Simulation summary

| Compound | Symmetry | Method | Result |
|---|---|---|---|
| Mo | - | r2SCAN | unit-cell volume 31.28 Å³; number of atoms in the cell 2 |
| rhombohedral Ca2SiCO6 | R32 | MACE-MPA-0 (machine-learned potential) | unit-cell volume (hexagonal axes) 407.2 Å³; number of atoms in the cell 30 |
| Sc6Bi5Te | C2/m | r2SCAN+rVV10 | unit-cell volume 635.8 Å³; number of formula units Z 2 |
| monoclinic VCr2S4 | C2/m | r2SCAN+rVV10 | unit-cell volume 231.3 Å³; number of formula units Z 2; volume per atom 16.52 Å³ |